formula  space group  system  method  result
C<sub>18</sub>H<sub>13</sub>NO<sub>4</sub>  No. 2  -  r2SCAN+rVV10  nearest neighbours (H–O) 0.97 Å; nearest neighbours (C–H) 1.08 Å; nearest neighbours (C–O) 1.20 Å; nearest neighbours (C–C) 1.36 Å; nearest neighbours (C–N) 1.40 Å
Al6AsP2Sb3  C2/m  -  PBEsol+D3(BJ)  density of states within about 0.4 eV of the Fermi level 0.364 states/eV per atom
U2MnCo3Si4  P-4m2  -  r²SCAN  nearest neighbours (Co–Si) 2.27 Å; nearest neighbours (Mn–Si) 2.38 Å; nearest neighbours (U–Co) 2.99 Å
double perovskite MoCaSr<sub>2</sub>O<sub>6</sub>  -  -  r2SCAN+rVV10  net moment 0.00 μB per atom
PdMn<sub>3</sub>  No. 223  -  r²SCAN  energy of formation -0.25 eV per atom
Zn<sub>2</sub>STe  No. 156  -2.4% isotropic strain within the (11-20) plane  GGA-PBEsol  volume 22.8 Å³ per atom
KTaH2Cl8  P-1  -  r2SCAN+rVV10  theoretical band gap 3.20 eV
CaAl2Si2-type Cd<sub>2</sub>BaAs<sub>2</sub>  -  C-for-As substitution, at the defect's most favorable μ limit  r2SCAN+rVV10 with HSE06 band edges  formation energy with Fermi level at valence band top (charge 0) 3.83 eV; formation energy with Fermi level at valence band top (charge -1) 3.84 eV
ZnCoGe  No. 129  -  r²SCAN  wavelength (dip in reflectance) 580 nm; reflectance (dip in reflectance) 40 %
InAg<sub>5</sub>  No. 187  -  r²SCAN  energy of formation 0.03 eV per atom
AlAg<sub>2</sub>BSe<sub>4</sub>  No. 82  Be-for-B substitution, at the defect's most favorable μ limit  r2SCAN with HSE06 band edges  formation energy with Fermi level at valence band top (charge 0) 0.74 eV; formation energy with Fermi level at valence band top (charge -1) 0.86 eV
K3Pu3SbS8  R-3m  -  r2SCAN+rVV10  states at Fermi level with spin-orbit coupling 0.71 per eV per atom